First-principles data

We ran r2SCAN meta-GGA on TlGdBeF6 (P21/m) and found that its hole mass (along a) is 2.1 m_e, its hole mass (along b) is 2.3 m_e and its hole mass (normal to the ab plane) is 37 m_e.
We ran r2SCAN+U on monoclinic LiCrV2O7 (C2, no. 5) and found that its hole mass (at 19° from c) is 2.5 m_e, its hole mass (along b) is 4.8 m_e and its hole mass (at 19° from the normal to the bc plane) is 5.0 m_e.